- Mn2FeNi (P4mm): r2SCAN total spin moment per formula unit 0.00 μB
- Zr6Ti7B16 (Immm): r2SCAN total spin moment per formula unit 0.00 μB
- SrBi2Se4 (R-3m): HSE06+D3 total spin moment per formula unit 0.00 μB
- Mn3Nb4O13 (Cm): PBE+U (remark: another spin order may be lower) total spin moment per formula unit 5.0 μB
- EuZn2P2 (P-3m1): PBE+D3 total spin moment per formula unit 7.0 μB
- YCuS2 (Pnma): r2SCAN total spin moment per formula unit 0.00 μB
- η-carbide W3Mn3C: r2SCAN total spin moment per formula unit 3.05 μB
- Pd3Au6Sn (Cmmm): r2SCAN+rVV10 total spin moment per formula unit 0.00 μB
- CoZn3 (Pm-3m): r2SCAN total spin moment per formula unit 0.00 μB
- Ta3W5 (Im-3m): r2SCAN total spin moment per formula unit 0.00 μB
- BaThS2 (R-3m): r2SCAN total spin moment per formula unit 0.00 μB
- U4FeSi3 (I4/mcm): r2SCAN total spin moment per formula unit 1.42 μB